Simulation summary

crystal & symmetry & theory & remark & result \\
\hline
zinc-blende BeSe & F-43m & rVV10 & - & unit cell volume (8 atoms) 140.9 Å³ \\
HfPdNi & I4mm & PET-OMat-S (machine-learned potential) & - & unit cell volume 93.98 Å³; number of atoms in the cell 6 \\
Hg3 Se2 Te2 Zn1 & Cm & Stillinger-Weber (force field) & - & unit cell volume 469.5 Å³; number of atoms in the cell 16; volume per atom 29.34 Å³ \\
Cs1 K1 S2 & Imm2 & PBEsol+D3(BJ) & - & unit cell volume 274.9 Å³; number of atoms in the cell 8 \\
Co1 Ge1 Ir1 Si3 & Cm & r²SCAN & - & unit cell volume (Z = 2) 172.6 Å³; volume per atom 14.38 Å³ \\
Ag1 Mg2 Pt1 Sb2 & P$\bar{4}$m2 & PET-OMAD-S (machine-learned potential) & - & unit cell volume (Z = 1) 129.4 Å³ \\
K2AgCuTe2 & P-6m2 & GGA-PBEsol & - & unit cell volume (Z = 1) 177.7 Å³ \\
Pt1 Sn3 Te8 & P$\bar{3}$m1 & PET-MAD-S 1.6 (machine-learned potential) & doubtful: it relaxed to a cell whose proportions differ from the given one's by over 8% & unit cell volume (Z = 1) 380.4 Å³ \\